Computed values

Hf₂MnIr (space group Fm3̄m, no. 225); r2SCAN; B_0: 203 GPa